First-principles data

| compound | space group | theory | remark | result |
|---|---|---|---|---|
| monoclinic ordered Li₂CdSi₀.₅Ge₀.₅O₄ | No. 6 | MACE-MPA-0 (machine-learned potential) | - | unit cell volume (16 atoms) 191.5 Å³ |
| monoclinic Co1 Ir1 Ni2 Pt4 Si8 | No. 8 | DFT-PBE | - | unit cell volume (Z = 2) 450.3 Å³; volume per atom 14.07 Å³ |
| trigonal Al4 Y1 Zn1 | No. 164 | DFT-PBEsol | - | unit cell volume 221.7 Å³; number of formula units Z 2; volume per atom 18.48 Å³ |
| Bi2O2Se | I4/mmm | DFT-PBEsol | - | unit cell volume 182.7 Å³; number of formula units Z 2 |
| cubic Ge1 Mn3 | No. 221 | DFT-r2SCAN | doubtful | unit cell volume 54.03 Å³; number of atoms in the cell 4 |
| monoclinic Cs1 F6 O1 W1 | No. 8 | r2SCAN+rVV10 | - | unit cell volume 588.6 Å³; number of atoms in the cell 36 |
| Al2InGa3N3As3 | P31m | DFT-PBEsol | - | unit cell volume (Z = 1) 203.3 Å³; volume per atom 16.94 Å³ |
| rhombohedral Al1 N3 Ti2 | No. 160 | DFT-r2SCAN | - | unit cell volume (hexagonal axes) 366.8 Å³; number of atoms in the cell 36 |
| triclinic Cr2 V6 W1 | No. 2 | DFT-r2SCAN | - | unit cell volume 120.0 Å³; number of atoms in the cell 9 |
| BaZn2Al3 | P6/mmm | DFT (LDA) | - | unit cell volume (6 atoms) 117.2 Å³; volume per atom 19.53 Å³ |
| RbAg3Nb4O12 | Cm | DFT-r2SCAN | - | unit cell volume 615.2 Å³; number of formula units Z 2 |
| orthorhombic Ac1 B4 N1 O6 | No. 31 | DFT-r2SCAN | - | unit cell volume (24 atoms) 209.3 Å³; volume per atom 8.720 Å³ |
| HgCd4S2Se3 | R3m | PET-OMat-S (machine-learned potential) | - | unit cell volume (hexagonal axes) 856.1 Å³; number of formula units Z 3 |
| tetragonal Al2 Cu1 Ni2 Pt1 | No. 99 | MACE-MPA-0 (machine-learned potential) | - | unit cell volume 75.58 Å³; number of formula units Z 1 |
| tetragonal ordered PbZr₀.₅Ti₀.₅O₃ | No. 99 | MACE-MPA-0 (machine-learned potential) | doubtful: it relaxed to a cell whose proportions differ from the given one's by over 8% | unit cell volume (10 atoms) 146.8 Å³ |
| orthorhombic Co1 Ni1 Si4 | No. 59 | GFN1-xTB (tight binding) | doubtful: it relaxed to a cell whose proportions differ from the given one's by over 8% | unit cell volume 173.8 Å³; number of formula units Z 2; volume per atom 14.49 Å³ |
| monoclinic ordered CuAlSe₁.₅S₀.₅ | No. 5 | DFT-r2SCAN | - | unit cell volume 331.8 Å³; number of atoms in the cell 16; volume per atom 20.74 Å³ |
| trigonal Hg4 S3 Se3 Zn2 | No. 156 | r2SCAN+SOC | - | unit cell volume 303.0 Å³; number of atoms in the cell 12 |
| ZrMnCoAl | F-43m | SevenNet-0 (machine-learned potential) | - | unit cell volume (16 atoms) 229.3 Å³ |
| ZnScNb2N5 | C2/m | DFT-r2SCAN | - | unit cell volume (Z = 4) 429.1 Å³ |
| CsRuClO6 | P-1 | DFT-r2SCAN | - | unit cell volume 390.4 Å³; number of atoms in the cell 18 |
| orthorhombic ordered Hg₀.₅Zn₀.₅F₂ | No. 65 | DFT (LDA) | - | unit cell volume (12 atoms) 161.0 Å³ |
| C15 HfW2 | Fd-3m | DFT-PBE | - | unit cell volume (Z = 8) 442.0 Å³ |
| orthorhombic Ga2 In2 N5 Sc1 | No. 71 | DFT-PBEsol | - | unit cell volume 221.9 Å³; number of formula units Z 2; volume per atom 11.09 Å³ |
| hexagonal Mo1 Si1 Ti1 | No. 189 | DFT-PBEsol | - | unit cell volume 132.7 Å³; number of formula units Z 3 |
| triclinic Br1 Ca1 I5 In2 Pb1 | No. 1 | DFT-PBEsol | - | unit cell volume (10 atoms) 415.0 Å³; volume per atom 41.50 Å³ |
| hexagonal Rh2 Y1 | No. 194 | DFT-r2SCAN | - | unit cell volume (Z = 4) 211.2 Å³ |
| Au4Ag5Sb3 | P3m1 | DFT-PBEsol | - | unit cell volume (12 atoms) 228.0 Å³ |
| Rb2MnTeO6 | P-3m1 | r2SCAN+U | - | unit cell volume 168.8 Å³; number of atoms in the cell 10; volume per atom 16.88 Å³ |
| cubic Ba1 O3 W1 | No. 221 | DFT-HSE06 | - | unit cell volume (5 atoms) 65.24 Å³ |
| Rb2TaNbO6 | Imm2 | DFT-r2SCAN | - | unit cell volume 270.3 Å³; number of atoms in the cell 20; volume per atom 13.52 Å³ |
| trigonal C1 N1 Pt2 Zr4 | No. 164 | r2SCAN+SOC | - | unit cell volume (8 atoms) 128.9 Å³; volume per atom 16.11 Å³ |